Computed values

crystal; space group; functional; result
In2P3N7; P-421m, no. 113; r2SCAN; "unit cell volume (24 atoms) 260.4 Å³; volume per atom 10.85 Å³"
ZrCo4Ga3; R-3m, no. 166; r2SCAN; "conventional cell volume (hexagonal axes, 24 atoms) 308.2 Å³; volume per atom 12.84 Å³"
Rb7AuO2I2; Imm2, no. 44; r²SCAN+rVV10; "cell volume 933.6 Å³; number of formula units Z 2; volume per atom 38.90 Å³"
InAlNSb; P3m1, no. 156; SevenNet-0 (machine-learned potential); "cell volume V (4 atoms) 87.99 Å³; volume per atom 22.00 Å³"
Ca5Ge2Po2; Cmce, no. 64; r2SCAN; "unit cell volume (Z = 4) 1053 Å³; volume per atom 29.25 Å³"
Ca2Ag3USe6; C2/m; r²SCAN+rVV10; unit-cell volume (Z = 2) 569.0 Å³
(NH4)2MnCl6; I4/m, no. 87; r²SCAN+rVV10; unit cell volume (34 atoms) 451.2 Å³
C10H9BrN4OS; P-1, no. 2; r²SCAN+rVV10; "volume of the conventional unit cell 568.4 Å³; number of formula units Z 2; volume per atom 10.93 Å³"
Mg6Pd2Al; P-3m1, no. 164; TM; "unit cell volume 159.2 Å³; number of formula units Z 1; volume per atom 17.69 Å³"
Ni4SnGe; Pmn21, no. 31; r2SCAN; "cell volume 151.7 Å³; number of atoms in the cell 12"
ScSbGe2Se5; P3m1; PBE+rVV10L; cell volume (9 atoms) 218.5 Å³
Cd16ReSi15N32; P1, no. 1; r2SCAN; "unit cell volume (64 atoms) 771.2 Å³; volume per atom 12.05 Å³"
Sc2BiAlO6; R3, no. 146; PBE; unit cell volume (hexagonal axes, Z = 3) 355.5 Å³
HfSi2N3; I4/mmm; PBEsol; "unit cell volume (12 atoms) 124.3 Å³; volume per atom 10.35 Å³"
BaLa2Te4; P2/m, no. 10; r²SCAN+rVV10; "unit-cell volume 299.0 Å³; number of formula units Z 1"
YBiGa2O6; R3, no. 146; BLYP; unit-cell volume (hexagonal axes, 30 atoms) 388.1 Å³
Ba15GdMgSc15O40; P1, no. 1; r2SCAN; volume of the conventional unit cell (72 atoms) 1114 Å³
Ag2BeGeO4; Pc; r2SCAN; "volume of the conventional unit cell 190.7 Å³; number of atoms in the cell 16"
HfScZr6Sb4P4; Cm; PET-OMAD-S (machine-learned potential); "volume of the conventional unit cell (Z = 2) 657.5 Å³; volume per atom 20.55 Å³"
GaB3N4; C2/m, no. 12; rev-vdW-DF2; unit cell volume (Z = 4) 321.3 Å³
BeAl2P2; P63/mmc, no. 194; PBEsol; unit cell volume (10 atoms) 167.0 Å³
PdFePtNi; Pmmm, no. 47; LDA; "volume of the unit cell 50.84 Å³; number of formula units Z 1; volume per atom 12.71 Å³"
CsKSnF6; P3m1, no. 156; TPSS; unit cell volume (Z = 1) 172.4 Å³
Nb2AlW12; I4/m, no. 87; PET-MAD-S 1.6 (machine-learned potential); "unit cell volume 484.4 Å³; number of atoms in the cell 30"